Simulation summary

Fe1 Ru1 Sn1 Zr1 (F4̄3m); optPBE-vdW; unit cell volume (16 atoms): 260.7 Å³
chalcopyrite ZnGeAs2 (I-42d); LAK; volume of the conventional unit cell (Z = 4): 380.1 Å³; volume per atom: 23.75 Å³
Fe2 S4 Sr1 (I4/m); DFT (r2SCAN); cell volume V: 312.9 Å³; number of formula units Z: 2
Ca1 Ir1 Pt1 Si2 (I4̄m2); HSE12; cell volume: 165.7 Å³; number of formula units Z: 2
Na2 Se3 Sn1 (Cmc2₁); r²SCAN+rVV10; volume of the conventional unit cell: 730.8 Å³; number of atoms in the cell: 24
In4 La1 Rh1 Si2 (P4/mmm); DFT-PBEsol; unit cell volume: 173.3 Å³; number of formula units Z: 1; volume per atom: 21.66 Å³
InGaSe2 (P-6m2); PET-OMAD-S+D3(BJ) (machine-learned potential); unit cell volume: 201.2 Å³; number of formula units Z: 2
Cs2KPa3S8 (Cm); r²SCAN+rVV10; conventional cell volume (28 atoms): 956.5 Å³